BaMn3(P2O7)2 [P21/c, monoclinic] by r2SCAN + SOC -> magneto-crystalline anisotropy energy density K_MCA 0.036 MJ/m³, magnetic anisotropy energy (MAE) 0.021 meV per magnetic atom, net spin magnetization 0.21 T
Fe6AlGe [R-3m], double counting: fixed, bands: pbesol, kelvin: 600 by PBEsol+DMFT at 600 K with a fixed double counting, paramagnetic -> band gap of the paramagnetic state from DMFT 0.0 eV, largest persistent on-site moment along one axis in the paramagnetic DMFT solution 2.35 μB, maximum DMFT instantaneous local moment √⟨m_z²⟩ 2.62 μB
La4NiRh [P21/m] by DFT-r2SCAN -> elastic modulus c46 -5.3 GPa
ScPdGe [P-62m, hexagonal] by DFT-r2SCAN -> energy below which phonons contribute half of the electrical resistivity at 77 K 10 meV
RuCuZn2 [I4/mmm] by DFT-r2SCAN -> mass density 9.52 g/cm^3, signed distance to the hull of all other phases (positive above) 64 meV atom⁻¹, cohesive energy E_c 3.36 eV atom⁻¹, electronic density of states at the Fermi level N(E_F) 0.34 per eV per atom
Al2GeO4(OH)2 [C2/c, monoclinic] by DFT-r2SCAN -> E(VB) − E(VB−1) 0.00 eV
FrMoF6 [Immm] by r2SCAN+U -> zz component of the Fr electric-field-gradient tensor in its principal axis system -4.86 ×10²¹ V/m², Fr quadrupolar asymmetry parameter η_Q 0.05, zz component of the Mo electric-field-gradient tensor in its principal axis system 17.5 ×10²¹ V/m², Mo quadrupolar asymmetry parameter η_Q 0.06, Mo quadrupolar coupling constant C_Q (absolute value) 9.30 MHz, frequency of the uppermost Mo NQR line 2.79 MHz
KBrCl2 [R-3m, rhombohedral] by DFT (LDA) -> frequency of the lowest Γ-point optical mode (negative values denote imaginary frequencies) 65.89 cm^-1
YbPtSb [F-43m, cubic] by optB88-vdW (remark: doubtful: it includes the strain energy of another functional's geometry) -> ΔE_f -0.99 eV atom⁻¹
Nb4Mo8IrRh3 [Cm, monoclinic] by DFT-r2SCAN -> volume per atom 15.8 Å^3/atom
RbLa2Ti2TaO10 [P4mm, tetragonal] by r2SCAN + SOC -> VB spin splitting 0.00 meV, spin-orbit-induced spin splitting in the conduction band 0.00 meV
SnGe4O9 [C2, monoclinic], electrons by HSE06 + SOC -> Seebeck coefficient S at room temperature and doping concentration 1e+18 cm⁻³ -608 μV/K, Seebeck coefficient S at room temperature and doping concentration 1e+19 cm⁻³ -413 μV/K, Seebeck coefficient S at room temperature and doping concentration 1e+20 cm⁻³ -240 μV/K, Seebeck coefficient S at room temperature and doping concentration 1e+21 cm⁻³ -108 μV/K
CaMg2Ga2 [I4/mmm, tetragonal] by DFT-r2SCAN -> minimum Ga–Ga interatomic distance 2.44 Å, first-neighbor distance r(Mg–Ga) 2.79 Å, first-neighbor distance r(Ca–Ga) 3.31 Å
La2GaSi [P21/m] by DFT-r2SCAN -> zz component of the Ga electric-field-gradient tensor in its principal axis system 4.50 ×10²¹ V/m², Ga quadrupolar asymmetry parameter η_Q 0.99, Ga quadrupolar coupling constant C_Q (absolute value) 18.6 MHz, frequency of the uppermost Ga NQR line 10.7 MHz, zz component of the Si electric-field-gradient tensor in its principal axis system -1.97 ×10²¹ V/m², Si quadrupolar asymmetry parameter η_Q 0.91
SrPdZnSi2 [I-4m2, tetragonal] by DFT-r2SCAN -> ρλ product along the least favorable axis 16.1 ×10⁻¹⁶ Ω m²
Ba3Pt7Au2 [R-3m, rhombohedral] by DFT-r2SCAN -> elastic modulus c11 184 GPa, elastic modulus c12 97.2 GPa, elastic modulus c13 87.4 GPa, elastic modulus c33 209 GPa, elastic modulus c44 40.0 GPa, elastic modulus c14 4.3 GPa
Li4PdCrO6 [C2, monoclinic] by r2SCAN + SOC -> net spin magnetization 0.22 T
ZrNbSi2SbSe [P4/nmm, tetragonal] by DFT-r2SCAN -> B_0 121 GPa
Au4Zn [I4/m] by DFT-r2SCAN -> average Bader volume of Au 18.2 Å³, average Bader volume of Zn 11.5 Å³
La4YC10 [Fmmm] by DFT-r2SCAN -> reflectance dip wavelength 430 nm, R at the reflectance dip 7 %
Cs3RbK4I8 [R-3m, rhombohedral] by r2SCAN+rVV10 -> average Bader volume of Cs 41.3 Å³, average Bader volume of Rb 31.8 Å³, average Bader volume of K 23.5 Å³, average Bader volume of I 63.8 Å³
SrSc2Te4 [P2/m, monoclinic] by GAM -> CBM effective mass 0.54 mₑ
Mg2Rh4SnGe [P4/mmm, tetragonal] by DFT-r2SCAN -> DOS at E_F 0.39 per eV per atom
TiGeO4 [P21/c, monoclinic] by DFT-r2SCAN -> square root of the per-axis mean-square displacement (MSD) of Ti at 0 K 0.042 Å, square root of the per-axis mean-square displacement (MSD) of Ge at 0 K 0.034 Å, square root of the per-axis mean-square displacement (MSD) of O at 0 K 0.051 Å
Ta2WO8 [Cm, monoclinic] by DFT-r2SCAN -> average voltage vs. Li down to 0.05 V 1.05 V, specific capacity for lithium down to 0.05 V 636 mAh/g, ΔV/V (Li half-cell, discharged to 0.05 V) 60 %
GdMnGe2O7 [Cmme, orthorhombic], for T = 300 K by r2SCAN+U -> phonon frequency at which cumulative κ_lat reaches 50% of the total 65 cm^-1, phonon frequency at which cumulative κ_lat reaches 90% of the total 211 cm^-1
La2MgSiO6 [R-3], at 600 K by DFT-r2SCAN -> a-axis phonon thermal conductivity κ_ph 2.9 W/(m K), lattice thermal conductivity along the b axis 2.9 W/(m K), c-axis lattice thermal conductivity 3.4 W/(m K)
γ′-vanadium pentoxide by DFT-r2SCAN -> max. phonon frequency 1084 cm^-1, ⟨ω_ph⟩ 413 cm^-1, Debye temp. (from avg. phonon frequency) 792 K, max. phononic bandgap width 104 cm^-1, vibrational zero-point energy 76.8 meV atom⁻¹, specific isochoric heat capacity c_v at T = 298 K 0.688 kJ/(kg K)
SrMgAlSn2 [I-4m2, tetragonal] by DFT-r2SCAN -> unscreened Drude plasma frequency ħω_p 4.24 eV, minimum unscreened plasma energy over polarizations 3.22 eV, energy of the lowest plasmon mode 12.21 eV, α_s (opaque sample) 46 %, light transmittance τ_v of a 10 nm layer 20 %, width of the hyperbolic region 0.00 eV
CaPb2Se3 [I4/mmm, tetragonal] by PBE0 -> calculated band-gap energy 2.01 eV
MgPd2Al [I4/mmm, tetragonal] by DFT-r2SCAN -> shear modulus 45 GPa, Young's modulus 121 GPa
AgBSe2 [Cm, monoclinic] by r2SCAN+rVV10 -> CBM effective mass 0.27 mₑ